DFT results

Q: What does MACE-MPA-0 (machine-learned potential) give for TiFeCoGa (F$\bar{4}$3m)?
A: The volume of the unit cell is 196.9 Å³ and the number of formula units Z is 4.

Q: What does PET-OMATPES (a learned potential that was trained on r²SCAN), at its own relaxed structure and not DFT's give for beta-dipotassium chromate?
A: The unit cell volume is 462.6 Å³ and the number of formula units Z is 4.

Task: estimate the r²SCAN+D3(BJ) result for Ba$_{2}$BiSb$_{3}$S$_{8}$ (Cm).
Answer: cell volume 778.7 Å³ and number of atoms in the cell 28

Task: estimate the DFT (PBE) result for ordered Al$_{2}$Mg$_{0.5}$Zn$_{0.5}$O$_{4}$ (F$\bar{4}$3m).
Answer: conventional cell volume 545.7 Å³ and number of atoms in the cell 56

Task: estimate the r²SCAN+rVV10 result for Ga$_{3}$I$_{2}$Br (Cm).
Answer: unit cell volume (Z = 4) 805.0 Å³ and volume per atom 33.54 Å³

Task: estimate the r²SCAN+rVV10 result for K2SnAs2Se6 (P-3).
Answer: volume of the unit cell (11 atoms) 315.6 Å³

Q: What does r²SCAN+rVV10 give for Mg$_{2}$Be$_{6}$Te$_{3}$Se$_{5}$ (Pm)?
A: The unit cell volume is 338.9 Å³, the number of formula units Z is 1 and the volume per atom is 21.18 Å³.

Task: estimate the HISS result for CoNi$_{3}$Cu$_{2}$Sn$_{2}$ (Fmmm).
Answer: cell volume (Z = 4) 407.5 Å³

Q: What does DFT (LDA) give for ScAgGa (P$\bar{6}$m2)?
A: The cell volume is 51.54 Å³ and the number of atoms in the cell is 3.

Task: estimate the r²SCAN+rVV10 result for Cs$_{6}$CdS$_{4}$ (P6$_{3}$mc).
Answer: cell volume V (22 atoms) 824.3 Å³ and volume per atom 37.47 Å³

Task: estimate the TM result for MgAuP (P6$_{3}$/mmc).
Answer: cell volume V (Z = 2) 106.0 Å³ and volume per atom 17.67 Å³

Task: estimate the PET-OMAD-S (machine-learned potential) result for Cd$_{2}$SSe (Cm).
Answer: unit cell volume 422.4 Å³ and number of formula units Z 4

Q: What does DFT (r2SCAN) give for Ce$_{2}$Ac$_{2}$O$_{7}$ (Fd$\bar{3}$m)?
A: The unit-cell volume (Z = 8) is 1479 Å³.

Task: estimate the revTPSS result for HgZnSTe (R3m).
Answer: volume of the unit cell (hexagonal axes) 323.9 Å³, number of formula units Z 3 and volume per atom 26.99 Å³

Task: estimate the PET-MAD-S 1.6 (machine-learned potential) result for ZnN$_{6}$ (C2).
Answer: unit cell volume 402.7 Å³ and number of atoms in the cell 28

Q: What does DFT (PBEsol) give for FePtCo$_{6}$ (P4/mmm)?
A: The unit cell volume is 89.32 Å³, the number of atoms in the cell is 8 and the volume per atom is 11.16 Å³.

Q: What does HSE06+D3 give for zircon-type holmium vanadate?
A: The conventional cell volume is 307.2 Å³, the number of atoms in the cell is 24 and the volume per atom is 12.80 Å³.

Task: estimate the r²SCAN+rVV10 result for AgSnSbSe$_{3}$ (P3m1).
Answer: unit cell volume (6 atoms) 148.1 Å³

Task: estimate the r²SCAN+rVV10 result for C13H17N3OS (P-1).
Answer: unit cell volume (Z = 2) 625.8 Å³

Task: estimate the DFT (PBEsol) result for Ti$_{2}$IrN (R$\bar{3}$m).
Answer: cell volume (hexagonal axes, 12 atoms) 145.0 Å³ and volume per atom 12.08 Å³

Q: What does vdW-DF give for cubic perovskite strontium titanium trioxide?
A: The unit-cell volume (5 atoms) is 62.99 Å³.

Task: estimate the DFT (PBEsol) result for In$_{2}$B$_{2}$PAs$_{3}$ (Pmm2).
Answer: volume of the unit cell 155.2 Å³, number of atoms in the cell 8 and volume per atom 19.40 Å³

Task: estimate the hybrid DFT (HSE06) result for CaZn2GaAl (F222).
Answer: unit cell volume (20 atoms) 387.1 Å³ and volume per atom 19.35 Å³

Task: estimate the DFT (r2SCAN) result for Ge3C (C2/m).
Answer: volume of the unit cell (16 atoms) 269.0 Å³

Task: estimate the PET-OMat-S+D3(BJ) (machine-learned potential) result for Ba$_{2}$TiSnO$_{6}$ (Fm$\bar{3}$m).
Answer: unit-cell volume 545.1 Å³ and number of atoms in the cell 40

Task: estimate the DFT (r2SCAN) result for Cs2HfCl4Br2 (C2/m).
Answer: cell volume V 595.3 Å³ and number of atoms in the cell 18

Q: What does SevenNet-l3i5 (machine-learned potential) give for ordered Cs$_{0.75}$Rb$_{0.25}$O$_{2}$ (C2) (remark: doubtful: it relaxed to a cell whose proportions differ from the given one's by over 8%)?
A: The unit cell volume (24 atoms) is 569.5 Å³ and the volume per atom is 23.73 Å³.

Q: What does GFN1-xTB (tight binding) give for Pb$_{4}$CdSe$_{2}$Te$_{3}$ (R3m)?
A: The unit cell volume (hexagonal axes, Z = 3) is 845.1 Å³.

Q: What does DFT (r2SCAN) give for CaGaPO (P3m1)?
A: The unit cell volume (Z = 1) is 71.43 Å³.

Task: estimate the DFT (r2SCAN) result for ordered MgGe$_{0.5}$Si$_{0.5}$As$_{2}$ (I$\bar{4}$2m).
Answer: unit cell volume 383.1 Å³ and number of atoms in the cell 16

Q: What does DFT (r2SCAN) give for RbK2I3 (P-3m1, No. 164)?
A: The volume of the conventional unit cell (Z = 1) is 279.6 Å³.

Q: What does DFT (r2SCAN) give for Sr7CaCr8O32 (P1)?
A: The unit cell volume (48 atoms) is 678.7 Å³.